Task: estimate the r²SCAN+U result for AcCrO3 [Pm-3m].
Answer: lead of parallel spins with both orders on one structure -114.6 meV per magnetic atom, change of the lead of parallel spins for each 1% more volume 4.23 meV per magnetic atom, size of the moments with parallel spins over that in the opposed order 1.01, excess volume of parallel spins over the opposed order 0.56 %, share of the antiparallel order's lead that 1% more volume takes away 3.7 % and lead of the antiparallel order, with both orders on one structure 115 meV per magnetic atom

Task: estimate the r2SCAN meta-GGA result for MnP-type FeAs [Pnma].
Answer: lead of parallel spins with both orders on one structure -172.8 meV per magnetic atom, change of the lead of parallel spins for each 1% more volume 1.05 meV per magnetic atom and size of the moments with parallel spins over that in the opposed order 0.98

Q: What does r2SCAN meta-GGA give for Fe3Sb [P63/mmc]?
A: The lead of parallel spins with both orders on one structure is 51.8 meV per magnetic atom, the change of the lead of parallel spins for each 1% more volume is -1.32 meV per magnetic atom, the excess volume of parallel spins over the opposed order is -0.96 % and the size of the moments with parallel spins over that in the opposed order is 1.00.

Q: What does r2SCAN meta-GGA give for Sc2Co2Ga [Immm]?
A: The lead of parallel spins with both orders on one structure is -4.6 meV per magnetic atom, the change of the lead of parallel spins for each 1% more volume is -0.46 meV per magnetic atom, the size of the moments with parallel spins over that in the opposed order is 1.01 and the excess volume of parallel spins over the opposed order is -0.16 %.

Task: estimate the r2SCAN meta-GGA result for Ag2AlCrO4 [R-3m].
Answer: lead of parallel spins with both orders on one structure -43.2 meV per magnetic atom, change of the lead of parallel spins for each 1% more volume 5.81 meV per magnetic atom, excess volume of parallel spins over the opposed order 0.60 %, size of the moments with parallel spins over that in the opposed order 1.02, share of the antiparallel order's lead that 1% more volume takes away 13.5 % and lead of the antiparallel order, with both orders on one structure 43 meV per magnetic atom

Task: estimate the r²SCAN+U result for TiVCl6 [R-3].
Answer: lead of parallel spins with both orders on one structure 6.3 meV per magnetic atom, change of the lead of parallel spins for each 1% more volume -0.39 meV per magnetic atom, excess volume of parallel spins over the opposed order -0.11 % and size of the moments with parallel spins over that in the opposed order 1.05